Simulation summary

- Nb2ZrTiN4 (P3m1): r2SCAN unit cell volume 85.63 Å³, number of atoms in the cell 8
- CaNiAs (P63/mmc): r2SCAN unit cell volume 115.8 Å³, number of formula units Z 2
- CdGeP2 chalcopyrite: r2SCAN-L unit cell volume 363.2 Å³, number of atoms in the cell 16, volume per atom 22.70 Å³
- NiNbF6 (R-3, no. 148): PBE unit cell volume (hexagonal axes, 24 atoms) 354.2 Å³
- TiRu2Sb (P4/mmm, no. 123): PET-MAD-S 1.6 (machine-learned potential) unit cell volume (Z = 1) 61.90 Å³
- MoPt4 (I4/m): OFR2 unit cell volume (Z = 2) 150.3 Å³
- In2GeTe3 (Immm, no. 71): r2SCAN unit cell volume 348.1 Å³, number of formula units Z 2, volume per atom 29.01 Å³
- HoGa (Cmcm, no. 63): r2SCAN unit cell volume (Z = 4) 186.1 Å³